{"compound": "SrCa2In2Ge", "space_group": "Cmcm, orthorhombic", "method": "r²SCAN", "unit cell volume (Z = 4) [Å³]": 730.3}
{"compound": "CdHgC4N4Se3S", "space_group": "P1", "method": "MACE-MPA-0 (machine-learned potential)", "volume of the conventional unit cell [Å³]": 352.5, "number of atoms in the cell": 14}
{"compound": "TiSn2S2Se4", "space_group": "C2/m", "method": "rVV10", "volume of the unit cell [Å³]": 442.9, "number of formula units Z": 2, "volume per atom [Å³]": 24.61}
{"compound": "GeS2", "space_group": "Cmc21", "method": "LDA", "conventional cell volume [Å³]": 221.9, "number of atoms in the cell": 12}